We ran HSE12s on the (010) surface of Zr2Ru3PdSi3 (Amm2) (21.7 Å film) and found that its density of electronic states g(E) within roughly 0.2 eV on either side of the Fermi level is 0.412 states/eV per atom. We ran LDA on TiAu2Ga (Fm-3m) (remark: doubtful: the average over energy may be far from the value at the Fermi level itself, and can even change the other way) and found that its density of electronic states g(E) within roughly 0.2 eV on either side of the Fermi level is 0.565 states/eV per atom. When BaTaO3 (Pm-3m) is calculated with LDA, the density of electronic states g(E) within roughly 0.2 eV on either side of the Fermi level is 0.224 states/eV per atom, the Voigt–Reuss–Hill shear modulus is 106.0 GPa, the isotropic Young's modulus in the Voigt–Reuss–Hill (VRH) scheme is 272.5 GPa, the elastic tensor component C11 is 419.5 GPa, the elastic tensor component C12 is 108.6 GPa and the elastic tensor component C44 is 81.63 GPa. When Rh2PdAl (I4/mmm) is calculated with PBEsol+SOC, the density of electronic states g(E) within roughly 0.2 eV on either side of the Fermi level is 1.210 states/eV per atom and the average electron speed at the Fermi level is 2.202 10⁵ m/s. When a nanosheet of Mn2SSe2 (two layers, parallel, Se over Se) is calculated with r2SCAN+rVV10+SOC, the density of electronic states g(E) within roughly 0.2 eV on either side of the Fermi level is 0.265 states/eV per atom, the largest local spin magnetic moment μ_spin is 3.999 Bohr magnetons and the largest magnitude of the atomic orbital moment μL is 0.014 Bohr magnetons. When Ga2AlN2P (P3m1) (+2% biaxial strain in the (11-20) plane, other dimensions held) is calculated with PBEsol, the density of electronic states g(E) within roughly 0.2 eV on either side of the Fermi level is 0.097 states/eV per atom, the directionally averaged bare plasma frequency is 2.135 eV, the (ρλ)_avg over directions is 56.83 10⁻¹⁶ Ω m², the strain energy is 11.02 meV atom⁻¹ and the mean biaxial stress (tension positive) is 6.115 GPa. When MgNbPd6 (P4/mmm) is calculated with HSE06, the density of electronic states g(E) within roughly 0.2 eV on either side of the Fermi level is 0.206 states/eV per atom. We ran LDA on BaAuGa2Al (I-4m2) and found that its density of electronic states g(E) within roughly 0.2 eV on either side of the Fermi level is 0.441 states/eV per atom. When Ba2CuZn (R3m) (at 4.5 GPa) is calculated with r2SCAN+D3(BJ), the density of electronic states g(E) within roughly 0.2 eV on either side of the Fermi level is 0.810 states/eV per atom and the average electron speed at the Fermi level is 3.625 10⁵ m/s. When CdSnSe2 (P4/mmm) is calculated with r2SCAN, the density of electronic states g(E) within roughly 0.2 eV on either side of the Fermi level is 0.160 states/eV per atom and the average electron speed at the Fermi level is 7.803 10⁵ m/s. We ran PBEsol on CaTiCu2Ge (I-4m2) (on the lattice of CaTiIr2Ge) and found that its density of electronic states g(E) within roughly 0.2 eV on either side of the Fermi level is 0.564 states/eV per atom, its directionally averaged bare plasma frequency is 1.959 eV, its Drude plasma frequency for light polarized in the basal plane is 2.252 eV, its c-axis Drude plasma frequency is 1.174 eV, its (ρλ)_avg over directions is 33.90 10⁻¹⁶ Ω m² and its ab-plane ρ × λ is 25.91 10⁻¹⁶ Ω m². We ran r2SCAN on IrCo2PdGa4 (R-3m) and found that its density of electronic states g(E) within roughly 0.2 eV on either side of the Fermi level is 0.275 states/eV per atom, its DOS spin polarization near EF is 11.18 %, its Voigt–Reuss–Hill shear modulus is 62.42 GPa, its isotropic Young's modulus in the Voigt–Reuss–Hill (VRH) scheme is 167.1 GPa, its elastic tensor component C11 is 264.0 GPa and its elastic tensor component C12 is 132.9 GPa. When NiCu4Sn (F-43m) is calculated with HSE06, the density of electronic states g(E) within roughly 0.2 eV on either side of the Fermi level is 0.470 states/eV per atom. When Hf5IrGa2 (I4/mmm) is calculated with r2SCAN, the density of electronic states g(E) within roughly 0.2 eV on either side of the Fermi level is 0.675 states/eV per atom, the Voigt–Reuss–Hill shear modulus is 52.78 GPa, the isotropic Young's modulus in the Voigt–Reuss–Hill (VRH) scheme is 140.1 GPa, the elastic tensor component C11 is 204.5 GPa, the elastic tensor component C12 is 117.3 GPa and the elastic tensor component C13 is 107.1 GPa. When TiWS2Se2 (P-3m1) (at 6 GPa) is calculated with SG4, the density of electronic states g(E) within roughly 0.2 eV on either side of the Fermi level is 0.320 states/eV per atom. When MgW4AlC2 (P-6m2) is calculated with vdW-DF-C09, the density of electronic states g(E) within roughly 0.2 eV on either side of the Fermi level is 0.562 states/eV per atom. When LaNiBi2 (P4/nmm) is calculated with r2SCAN, the density of electronic states g(E) within roughly 0.2 eV on either side of the Fermi level is 0.651 states/eV per atom. When AuAs (Imma) (on the lattice of AuP) is calculated with PBEsol+D3(BJ), the density of electronic states g(E) within roughly 0.2 eV on either side of the Fermi level is 0.036 states/eV per atom. When the (100) facet of Pt3Cu4 (I4/mmm) (5.5 Å film) is calculated with r2SCAN, the density of electronic states g(E) within roughly 0.2 eV on either side of the Fermi level is 0.681 states/eV per atom. We ran r2SCAN on LuScIn (P4/nmm) and found that its density of electronic states g(E) within roughly 0.2 eV on either side of the Fermi level is 0.881 states/eV per atom, its directionally averaged bare plasma frequency is 2.626 eV, its Drude plasma frequency for light polarized in the basal plane is 2.880 eV, its c-axis Drude plasma frequency is 2.024 eV, its (ρλ)_avg over directions is 20.92 10⁻¹⁶ Ω m² and its ab-plane ρ × λ is 18.11 10⁻¹⁶ Ω m². We ran HSE06 on ZrNbSe4 (I-4m2) and found that its density of electronic states g(E) within roughly 0.2 eV on either side of the Fermi level is 0.328 states/eV per atom. When ScTaCoSi2 (C2/m) (at 8 GPa) is calculated with PBEsol, the density of electronic states g(E) within roughly 0.2 eV on either side of the Fermi level is 0.664 states/eV per atom. We ran PBEsol on CaMgGa2Al (I-4m2) and found that its density of electronic states g(E) within roughly 0.2 eV on either side of the Fermi level is 0.247 states/eV per atom, its Voigt–Reuss–Hill shear modulus is 43.18 GPa, its isotropic Young's modulus in the Voigt–Reuss–Hill (VRH) scheme is 103.5 GPa, its elastic tensor component C11 is 104.6 GPa, its elastic tensor component C12 is 35.84 GPa and its elastic tensor component C13 is 25.31 GPa. We ran PBEsol+SOC on TaNbMoNi (F-43m) (on the lattice of TaNbMoRh) and found that its density of electronic states g(E) within roughly 0.2 eV on either side of the Fermi level is 1.161 states/eV per atom and its largest local spin magnetic moment μ_spin is 0.000 Bohr magnetons. We ran BEEF-vdW on ScNi3Si2 (P6/mmm) and found that its density of electronic states g(E) within roughly 0.2 eV on either side of the Fermi level is 0.818 states/eV per atom. When CaNiAgSi2 (I-4m2) is calculated with HSE06, the density of electronic states g(E) within roughly 0.2 eV on either side of the Fermi level is 0.373 states/eV per atom, the Voigt–Reuss–Hill shear modulus is 43.48 GPa, the isotropic Young's modulus in the Voigt–Reuss–Hill (VRH) scheme is 113.7 GPa, the elastic tensor component C11 is 156.5 GPa, the elastic tensor component C12 is 46.52 GPa and the elastic tensor component C13 is 80.38 GPa. We ran r2SCAN on the (100) facet of AuCu3In (Imma) (8.2 Å film) and found that its density of electronic states g(E) within roughly 0.2 eV on either side of the Fermi level is 0.311 states/eV per atom. When TiTaAl6 (C2/m) is calculated with PBEsol, the density of electronic states g(E) within roughly 0.2 eV on either side of the Fermi level is 0.314 states/eV per atom, the Voigt–Reuss–Hill shear modulus is 101.4 GPa, the isotropic Young's modulus in the Voigt–Reuss–Hill (VRH) scheme is 239.4 GPa, the Hill-averaged Poisson ratio is 0.181, the polycrystalline P-wave velocity is 7.068 km/s and the vt (polycrystal) is 4.412 km/s. We ran HSE06 on InGa2N2As (P3m1) and found that its density of electronic states g(E) within roughly 0.2 eV on either side of the Fermi level is 0.070 states/eV per atom, its Voigt–Reuss–Hill shear modulus is 50.43 GPa, its isotropic Young's modulus in the Voigt–Reuss–Hill (VRH) scheme is 132.0 GPa, its elastic tensor component C11 is 189.3 GPa, its elastic tensor component C12 is 79.23 GPa and its elastic tensor component C13 is 64.45 GPa. We ran WC on NbVW (P3m1) and found that its density of electronic states g(E) within roughly 0.2 eV on either side of the Fermi level is 1.137 states/eV per atom and its average electron speed at the Fermi level is 3.737 10⁵ m/s. When AgSn (Pmma) (on the lattice of AgAl) is calculated with SCAN, the density of electronic states g(E) within roughly 0.2 eV on either side of the Fermi level is 0.316 states/eV per atom and the average electron speed at the Fermi level is 10.71 10⁵ m/s. When BaLuCu2Ge2 (P-3m1) is calculated with HSE12+SOC, the density of electronic states g(E) within roughly 0.2 eV on either side of the Fermi level is 0.302 states/eV per atom.